At the r2SCAN meta-GGA level, AsCaIr in I41md (remark: metallic, and in good metals electrons carry most of the heat) shows a K/μ of 3.33, a compressional wave velocity of 4.30 km/s, a transverse wave speed c_T of 1.99 km/s, a Debye velocity of 2.24 km/s, a characteristic Debye temperature Θ of 242 K and a minimum lattice thermal conductivity of 0.61 W/m·K. At the r2SCAN+rVV10 level, ordered ZnTe0.5Se0.5 in R3m shows a K/μ of 2.17, a compressional wave velocity of 4.13 km/s, a transverse wave speed c_T of 2.21 km/s, a Debye velocity of 2.46 km/s, a characteristic Debye temperature Θ of 250 K and a minimum lattice thermal conductivity of 0.55 W/m·K. According to r2SCAN meta-GGA, AlBeNa3O8Si2 in P21212 has a K/μ of 1.55, a compressional wave velocity of 7.45 km/s, a transverse wave speed c_T of 4.39 km/s, a Debye velocity of 4.86 km/s, a characteristic Debye temperature Θ of 634 K and a minimum lattice thermal conductivity of 1.7 W/m·K. At the r2SCAN+U level, CoF2O3W in Cmcm shows a K/μ of 2.28, a compressional wave velocity of 5.25 km/s, a transverse wave speed c_T of 2.76 km/s, a Debye velocity of 3.09 km/s, a characteristic Debye temperature Θ of 394 K and a minimum lattice thermal conductivity of 1.1 W/m·K.